crystal	space group	theory	unit-cell volume [Å³]	number of formula units Z
Rb2NaKH4	Cmmm	r2SCAN+D3(BJ)-ATM+SOC	359.7	2
In4P3As	Cm	GGA-PBEsol	417.0	2
kanoite (MgMnSi2O6)	-	r2SCAN+U	432.0	4
Ga3AlO3	P6_3/mmc	r2SCAN meta-GGA	166.0	2